DFT results

With PBEsol+SOC, we obtain for CoZn3N (P4/mmm) (remark: another spin order may be lower) a magnetic moment per formula unit of 0.60 μB. Calculations on C6H2O4Cl2 (P2_1/c) with r2SCAN+D4 yield a magnetic moment per formula unit of 0.00 μB.